DFT results

HLE17 gives B$_{3}$PAsSb (space group #8) (+1.6% uniaxial strain along [100], other dimensions held) a calculated min. direct gap of 1.564 eV.